First-principles data

Mn3Fe13 (Amm2, #38) was studied in r2SCAN+DMFT at 600 K with a fixed double counting, where its change in resistivity ρ on lowering the assumed scattering rate from Γ to Γ/10 equals 9 %, its thermoelectric power factor S²σ of the paramagnetic phase at 600 K from DMFT equals 0.0 μW/(cm K²) and its electronic thermal conductivity κ_e in the paramagnetic state at 600 K from DMFT equals 18.6 W/mK.